## AgIn in P-3m1
LDA results
volume of the conventional unit cell (Z = 2): 79.74 Å³
volume per atom: 19.94 Å³